DFT-HSE06 gives the Sn-Si pair (SnC–SiC) in C (space group Fd-3m, no. 227) (remark: Si_C–Sn_C(-2) may not be converged) a transition level above valence band (0/-2) of 4.56 eV and a transition level below conduction band (0/-2) of 0.74 eV.